Computed values

According to r2SCAN+rVV10, RuAl(110) on MoSi2(101) (molybdenum disilicide structure) has an equilibrium interface separation d_eq of 1.87 angstrom.